Simulation summary

formula	symmetry	method	E_g (r2SCAN, no SOC) [eV]
C20H16N4O4	P-1, triclinic	r2SCAN	1.90
FrGeF5	Imma	r2SCAN	6.28
NaLiZnF4	Cmcm	r2SCAN	5.67
Tl2GeIBrCl2	I4mm	r2SCAN	1.53